We ran r2SCAN on Zr$_2$CoNi [P-1, no. 2] and found that its unscreened plasma energy of free electrons is 3.80 eV, its least unscreened plasma energy over polarisations is 3.52 eV, its lowest plasmon is 16.07 eV, its plasmonic quality −ε1/ε2 at 633 nm is 0.08, its sunlight absorbed by an opaque piece is 39 % and its daylight through a 10 nm film is 20 %.
We ran vdW-DF-cx on Ba$_2$CoAuN [P4/mmm, no. 123] (-0.5% (001) biaxial strain) and found that its density of states within about 0.2 eV of the Fermi level is 0.469 states/eV per atom.
When Na2HgAuBr6 [P1] is calculated with r2SCAN+rVV10, the energy above hull is 63 meV/atom, the cohesive energy is 2.45 eV/atom, the density is 5.20 g/cm³ and the formation energy with spin-orbit coupling is -0.871 eV/atom.
When ErPdGa$_2$ [Cmcm, no. 63] is calculated with r2SCAN (remark: 4f moments left out), the magnetic moment is 0.00 μB/atom.